Computed values

monoclinic Sn$_{2}$SbSe$_{6}$ (C2/m, monoclinic); r²SCAN+rVV10; ΔE$_{f}$ -0.35 eV atom⁻¹
monoclinic ordered ZnHf$_{0.5}$Ti$_{0.5}$N$_{2}$ (P2/m, monoclinic); HSE06 hybrid DFT; ΔE$_{f}$ -0.89 eV atom⁻¹
hexagonal YAu$_{4}$Sn (P6/mmm, hexagonal); DFT-LDA (remark: doubtful: it includes the strain energy of another functional's geometry); ΔE$_{f}$ -0.46 eV atom⁻¹
trigonal Ti$_{3}$W$_{3}$Al$_{2}$C$_{4}$ (P3m1, trigonal); GGA-PBEsol; ΔE$_{f}$ -0.56 eV atom⁻¹